Calculated properties

formula & space group & method & magnetic moment [μB/formula unit] \\
\hline
Mg₂Sc₆FeCo₃ & I4mm & PBEsol+SOC & 0.00 \\